Simulation summary

Calculations on CuSc2Y (space group Cmcm) with r²SCAN yield an electric field gradient V_zz at Cu of -4.48 ×10²¹ V/m², a Cu quadrupolar asymmetry parameter η_Q of 0.04, an absolute value of eQV_zz/h at the copper nucleus of 23.8 MHz and a highest pure quadrupole resonance frequency of copper of 11.9 MHz.